compound  space group  system  theory  remark  result
Zr10WSb5  I422  -  r²SCAN  -  5p orbital population per Sb atom (occupied states) 3.6; band center ε_5p − E_F of occupied Sb states -3.70 eV
LaHfGe3  P6_3/mmc  -  r²SCAN  -  DOS(E_F) 0.23 per eV per atom
Eu2TcH6  Fm-3m  -  r²SCAN  -  μ_0M_s 1.50 T; spin polarization at E_F 100 %
RbLaTl2Br6  R3  -  PBEsol  -  wavenumber of the lowest-lying optical phonon at the Brillouin zone centre (negative if imaginary) 27.79 1/cm; average ε_∞ 3.491; polarization-averaged long-wavelength refractive index 1.869; double refraction (n_e − n_o) -0.031
Ba2NiGe2  P2_1/m  -  r²SCAN  -  volume 29.8 Å³ per atom
NiAgAs2  P-3m1  -  r²SCAN  -  volume-normalised absorption cross-section of a small spherical particle in water over 400–700 nm 16 μm²/μm³; volume-normalised absorption cross-section of a small spherical particle in water over 700–1350 nm 4.4 μm²/μm³
Ru2Si3  Pbcn  neutral Ru vacancy, site 4c at 0 0.04 0.25, Ru-rich  r²SCAN  -  unrelaxed defect formation energy 4.32 eV; ΔM_tot 0.0 μ_B
SrNiTeO6  P312  -  r2SCANh  -  theoretical largest energy gap near the Fermi level 2.745 eV; theoretical HOMO-LUMO gap 2.745 eV
Hf3AlCN  P-3m1  -  r²SCAN  -  5d orbital population per Hf atom (occupied states) 2.8; band center ε_5d − E_F of occupied Hf states -3.21 eV; 3p orbital population per Al atom (occupied states) 2.2; band center ε_3p − E_F of occupied Al states -2.50 eV; 2p orbital population per C atom (occupied states) 3.3; band center ε_2p − E_F of occupied C states -3.33 eV
Ti2RhIrAs2  Pm  N substituting for As, Wyckoff position 1b at (0.12, 0.5, 0.88)  HSE06  -  charge-state transition level (−4/−3) referenced to the VBM 1.31 eV; charge-state transition level (−4/−3) under the CBM 0.42 eV
CoAl2  Fm-3m  -  LDA  without LO-TO splitting  highest phonon wavenumber at q = 0 (without LO–TO splitting) 334 1/cm
PtI2Br2  P2/m  -  LDA  -  wavenumber of the lowest-lying optical phonon at the Brillouin zone centre (negative if imaginary) 47.04 1/cm
SrAu2Sn3  C2/m  -  r²SCAN  -  imaginary part of the dielectric constant due to interband transitions at 3 eV 14; imaginary part of the dielectric constant due to interband transitions at 5 eV 4.8
Y3IrSn2  Pnma  -  r²SCAN  -  Y 4d contribution to N(E_F) in states per eV per Y atom 0.51; Ir 5d contribution to N(E_F) in states per eV per Ir atom 0.26; Sn 5s contribution to N(E_F) in states per eV per Sn atom 0.011; Sn 5p contribution to N(E_F) in states per eV per Sn atom 0.24
SnGeSi  C2/m  (100) in-plane biaxial strain of -2.4%  HSE06  -  wavenumber of the lowest-lying optical phonon at the Brillouin zone centre (negative if imaginary) 58.22 1/cm
Li2TlNbS4  I-42m  -  HSE06  -  theoretical minimum direct energy gap 2.44 eV; theoretical energy gap including spin-orbit interaction 2.40 eV; theoretical SOC-corrected minimum direct gap 2.40 eV